CrB-type TaB, positive charge carriers (holes) by r²SCAN + spin-orbit coupling (remark: The undoped crystal's own electrons and holes change the coefficient by 10 μV/K or more up to 10²¹ per cm³ at 300 K, up to 10²¹ at 600 K and up to 10²¹ at 900 K, and the second set's often at heavier doping and lower temperature too. Those values, of which some even have their sign reversed, hang on the overlap, and on giving electrons and holes the same relaxation time. r2SCAN can close a real gap. HSE06 gives these bands no gap) → Seebeck coefficient at 600 K (doping 1e+18 per cm³) -25 μV/K, Seebeck coefficient at 600 K (doping 1e+19 per cm³) -25 μV/K, Seebeck coefficient at 600 K (doping 1e+20 per cm³) -25 μV/K, Seebeck coefficient at 600 K (doping 1e+21 per cm³) -26 μV/K
V5WMo6 in Immm by DFT (r2SCAN) → shear modulus 85.4 GPa, Young's modulus 230 GPa, Poisson ratio 0.35, density 9.64 g/cm³, hydrostatic bulk modulus 249 GPa, universal anisotropy index 0.74
Cr2O2BrF in Pmm2 by r²SCAN+U+rVV10 → net moment 1.00 μB per atom
Nb2W3Mo4 in P-3m1 by r²SCAN+DMFT at 600 K with a fixed double counting → magnetic ions' share of the states at the poorer edge of the gap by DMFT, taken as 0 if there is no gap or a wide band sets it 0.00 %
MoCo3SiGe3 in P1 by vdW-DF-C09 → density of states within about 0.2 eV of the Fermi level 0.818 states/eV per atom
W(100) [Pm-3n]/hexagonal Zr(10-10) interface by r²SCAN+rVV10 → work of separation 4.97 J/m², shortest distance across 2.62 Å, contact potential 0.667 eV
TmPtIn in P-62m by DFT (r2SCAN) → permittivity at 633 nm (ε1) 5.3, permittivity at 633 nm (ε2) 17
CuIn2PSe2 in I-4m2, (001) surface, ending in half a plane of Cu over Se, from the bulk band edges by hybrid DFT (HSE06) → surface electron affinity 4.62 eV
Pr2Br5 in P21/m by r²SCAN+rVV10 → nearest neighbours (Pr–Br) 2.98 Å
Sr2MgTeO6 in C2/m by DFT (r2SCAN) → electron density of states mass 0.45 m_e, effective density of conduction states at 300 K 7.6e+18 per cm³, distance to the next conduction band 2.79 eV, hole mass 1.8 m_e, hole density of states mass 5.7 m_e, effective density of valence states at 300 K 3.4e+20 per cm³
Rb3VF6 in C2/m by r²SCAN+U → calculated least direct gap 1.88 eV
amorphous O66.67Ti33.33, Mo_Ti, ⟨…⟩ over sites by hybrid DFT (HSE06) (remark: this method failed its lab check; a learned potential made the glass) → effective correlation energy U (charge +1) 0.48 eV, effective correlation energy U (charge 0) 0.53 eV
Rh5Ir in P4/mmm by DFT (r2SCAN) → volume 13.8 Å³ per atom
C8H6Br2I3S6 in Cmcm by r²SCAN+rVV10 → volume 18.8 Å³ per atom
Ti8CN2 in C2/m by DFT (r2SCAN) → shear modulus 81.9 GPa, Young's modulus 210 GPa, Poisson ratio 0.28, density 4.69 g/cm³, hydrostatic bulk modulus 161 GPa
Mn3FeB3C in Pm, +0.8% biaxial strain in the (001) plane by hybrid DFT (HSE06) (remark: doubtful: it relaxed to a cell whose proportions differ from the given one's by over 8%) → volume 9.1 Å³ per atom
VPd6Cd in P4/mmm by DFT (r2SCAN) → plasma frequency 3.30 eV, rms Fermi velocity 3.13 ×10⁵ m/s, resistivity times mean free path 16.0 ×10⁻¹⁶ Ω m², lowest plasma frequency 2.47 eV, highest plasma frequency 3.65 eV, resistivity times mean free path along best axis 13.8 ×10⁻¹⁶ Ω m²
C14H12ClCoN11 in P21 by r²SCAN+rVV10 → bulk modulus 16 GPa
Ba2MgCu2 in R-3m by r²SCAN+rVV10 → field gradient Vzz (Ba) -0.72 ×10²¹ V/m², field gradient's asymmetry (Ba) 0.00, quadrupole coupling size (Ba) 4.12 MHz, highest NQR line (Ba) 2.06 MHz, field gradient Vzz (Mg) 2.47 ×10²¹ V/m², field gradient's asymmetry (Mg) 0.00
C15 MgZn2 in Fd-3m by DFT (r2SCAN) → nearest neighbours (Zn–Zn) 2.57 Å, nearest neighbours (Mg–Zn) 3.02 Å
Al5Sb3Te3 in Pmm2 by derived from diffusion Monte Carlo on cohesion (with LDA's fixed nodes) and from the RPA on formation and cohesion (on r²SCAN's orbitals) → shortfall of the RPA's cohesive energy 0.14 eV per atom
β-O in R-3m by rev-vdW-DF2 (remark: doubtful: the pseudopotential, basis or grid may have caused an error) → volume 17.9 Å³ per atom
Sr6FeTi3O14 in P4mm by r²SCAN+U (remark: metallic, and in good metals electrons carry most of the heat) → bulk over shear modulus 1.68, longitudinal sound speed 7.25 km/s, transverse sound speed 4.17 km/s, mean sound speed 4.64 km/s, Debye temperature 590 K, minimum lattice thermal conductivity 1.6 W/(m K)
amorphous SrTiO3, interstitial O, mean over sites by hybrid DFT (HSE06) (remark: this method missed its lab check; a learned potential made the glass; only 1 of 6 sites gave a value) → vertical level above valence band (charge 0 to -1) 5.13 eV, vertical level below conduction band (charge 0 to -1) -0.17 eV